| Formula | Space group | System | measured | Method | Work function [eV] |
|---|---|---|---|---|---|
| IrCuZn₂(111) | P4/mmm | top layer IrCuZn₂, then IrCuZn₂ | - | DFT-r2SCAN | 4.91 |
| SrPd₂Sn₂(100) | P2₁/m | - | - | DFT-r2SCAN | 3.91 |
| CaMg₄Pd₂(001) | P4₂/mnm | film thickness 8.8 Å | - | r2SCAN+rVV10 | 3.72 |
| SrPd₃In₂(101̄0) | P6/mmm | - | - | r2SCAN+rVV10 | 3.18 |
| gray arsenic | R3̄m | nanosheet, 4L | As (R-3m): work function 3.75 eV (photoelectric) | r2SCAN+D4 | 4.33 |
| Cu2ZnGeTe2S2 | Fmm2 | (001) surface, ending in half a plane of Te over 2 Cu | - | DFT-r2SCAN | 4.98 |
| Cr3C | Pnma | (100) surface, ending in Cr over C | - | DFT-r2SCAN | 3.62 |
| La₅Al₄Br₄(001) | I4/mcm | top layer a half-occupied layer of Br, then Br | - | r2SCAN+rVV10 | 3.46 |
| Y₃Ga₉Al₂(001) | Immm | top layer Y, then 2 Ga | - | DFT-r2SCAN | 3.86 |
| Y₃Zn₂Ga(110) | P4/mmm | film thickness 7.5 Å | - | DFT-PBEsol | 3.67 |
| Y₃Mg₂Ir₂PtZn(001) | Amm2 | top layer Zn, then 2 Y | - | DFT-r2SCAN | 2.95 |
| LiSnTe2 | C2/c | (13-1) surface | - | DFT-r2SCAN | 4.97 |